First-principles data

Compound  Symmetry  Functional  Result
SrLaGa₈  C2/m, No. 12  PBEsol  cell volume V 410.1 Å³; number of atoms in the cell 20
AgAu3O2  R-3m  PBEsol  unit cell volume (hexagonal axes) 309.8 Å³; number of formula units Z 3; volume per atom 17.21 Å³
In₂GeTe  I4̄2d, No. 122  PBEsol  cell volume V (Z = 4) 516.2 Å³
NbAu₃  Cmcm, No. 63  r2SCAN  unit-cell volume 278.6 Å³; number of atoms in the cell 16